compound; symmetry; theory; crystal density [g/cc]; atomisation energy per atom [eV atom⁻¹]; observed
Mn(OH)₂; P2₁2₁2₁, orthorhombic; PBE; 2.58; 4.08; Mn(OH)2 (pyrochroite, P-3m1): density 3.25 g/cm³